ordered PbZr₀.₅Ti₀.₅O₃ (#99) was studied in MACE-MPA-0 (machine-learned potential), where its unit cell volume equals 146.8 Å³, its number of atoms in the cell equals 10 and its volume per atom equals 14.68 Å³.
Within PET-OMAD-S (machine-learned potential), BaGe₂Sn (#63) is found to have a unit cell volume (16 atoms) of 427.3 Å³.